formula & symmetry & system & method & frequency below which heat is carried in 100 nm grains (50%) [cm-1] & frequency below which heat is carried in 100 nm grains (90%) [cm-1] \\
\hline
CoRhAsO6 & P-31c & at 600 K & r²SCAN+U & 105 & 233 \\
InFeBa$_{2}$O$_{5}$ & Imma, no. 74 & evaluated at temperature T = 300 K & r²SCAN+U & 73 & 341 \\
Sr5As4 & Cmce & at 600 K & r²SCAN+rVV10 & 44 & 123 \\
LaSi$_{3}$N$_{5}$ & P2$_{1}$2$_{1}$2$_{1}$, no. 19 & evaluated at temperature T = 300 K & r2SCAN meta-GGA & 100 & 417 \\
CrAlPtO$_{6}$ & P4$_{2}$nm, no. 102 & evaluated at temperature T = 300 K & r2SCAN meta-GGA & 120 & 277 \\
Yb$_{2}$O$_{2}$CN$_{2}$ & P-3m1, no. 164 & evaluated at temperature T = 600 K & r2SCAN meta-GGA & 83 & 177 \\
Bi$_{2}$RuNiZr$_{2}$ & I-42d, no. 122 & evaluated at temperature T = 600 K & r2SCAN meta-GGA & 62 & 148 \\
WZnO$_{4}$ & C2/c, no. 15 & evaluated at temperature T = 300 K & r²SCAN+rVV10 & 68 & 275 \\
MnZrTe3 & P21/m & at 300 K & r²SCAN+rVV10 & 47 & 118 \\
Be$_{2}$C & Fm-3m, no. 225 & evaluated at temperature T = 600 K & r2SCAN meta-GGA & 431 & 668 \\
KAs$_{4}$O$_{6}$I & P6/mmm, no. 191 & evaluated at temperature T = 300 K & r²SCAN+rVV10 & 124 & 229 \\
PdTl$_{2}$Rb$_{2}$O$_{6}$ & C2/m, no. 12 & evaluated at temperature T = 300 K & r2SCAN meta-GGA & 60 & 205 \\
ZnBa$_{2}$Ge$_{2}$OS$_{6}$ & P-42$_{1}$m, no. 113 & evaluated at temperature T = 300 K & r2SCAN meta-GGA & 39 & 105 \\
TiAt$_{2}$ & P-3m1, no. 164 & evaluated at temperature T = 300 K & r²SCAN+rVV10 & 39 & 70 \\
TiBa$_{2}$S$_{4}$ & Pnma, no. 62 & evaluated at temperature T = 300 K & r²SCAN+rVV10 & 44 & 190 \\
Al$_{2}$Te$_{5}$ & C2/m, no. 12 & evaluated at temperature T = 300 K & r²SCAN+rVV10 & 49 & 127 \\
Nd4N2Se3 & C2/c & at 300 K & r2SCAN meta-GGA & 55 & 178 \\
NbS$_{3}$-I & P-1, no. 2 & evaluated at temperature T = 600 K & r²SCAN+rVV10 & 80 & 153 \\
CaPO$_{3}$ & P2$_{1}$/c, no. 14 & evaluated at temperature T = 300 K & r2SCAN meta-GGA & 66 & 165 \\
TiAs$_{2}$O$_{7}$ & C2/c, no. 15 & evaluated at temperature T = 600 K & r2SCAN meta-GGA & 76 & 287 \\
TaRb$_{3}$S$_{4}$ & Pnma, no. 62 & evaluated at temperature T = 300 K & r²SCAN+rVV10 & 30 & 83 \\
Ga2V2O7 & C2/c & at 600 K & r²SCAN+U & 75 & 420 \\
Ag2Al2Te3S & C2 & at 300 K & r²SCAN+rVV10 & 33 & 139 \\